Computed values

Crystal, Symmetry, Theory, Result
Nb6MoPd, Cmmm, MACE-MPA-0 (machine-learned potential), unit cell volume (Z = 2) 279.4 Å³
ordered Cs0.5K0.5TlI2, P2/m, r2SCAN+rVV10, unit cell volume (8 atoms) 368.2 Å³; volume per atom 46.02 Å³
SnYSbS4, I-4m2, PET-MAD-S 1.6 (machine-learned potential), unit cell volume 349.4 Å³; number of atoms in the cell 14; volume per atom 24.96 Å³
TiPt2Cd, Pmma, r²SCAN, unit cell volume 130.9 Å³; number of atoms in the cell 8
TaP, P-62m, AM05, unit cell volume 104.6 Å³; number of atoms in the cell 6
InGa2AlS6, R3, PET-MAD-S 1.6 (machine-learned potential), unit cell volume (hexagonal axes) 566.5 Å³; number of atoms in the cell 30
Sb2TeO6, Ccce, GGA-PBEsol, unit cell volume 482.5 Å³; number of atoms in the cell 36; volume per atom 13.40 Å³
FeRuP8, C2, r²SCAN, unit cell volume (Z = 2) 296.8 Å³; volume per atom 14.84 Å³
LiAlC, R-3m, r2SCAN+rVV10, unit cell volume (hexagonal axes) 223.0 Å³; number of formula units Z 6
Sn3Ge2C, I-4m2, LDA, unit cell volume 282.3 Å³; number of formula units Z 2
Ga2Te3, Cc, GGA-PBE, unit cell volume (Z = 4) 655.2 Å³
Mg2CdSe3, C2/m, MACE-MPA-0 (machine-learned potential), unit cell volume (24 atoms) 525.2 Å³
ordered In0.75Al0.25P0.5Sb0.5, Pmm2, GGA-PBEsol, unit cell volume (8 atoms) 226.3 Å³
MgCuInTe3, Cm, HSE, unit cell volume 380.3 Å³; number of formula units Z 2
Ba2AlSe4, P21/m, r2SCAN+rVV10, unit cell volume 415.7 Å³; number of formula units Z 2
CuAlS2, P42/m, GGA-PBEsol, unit cell volume 179.9 Å³; number of formula units Z 2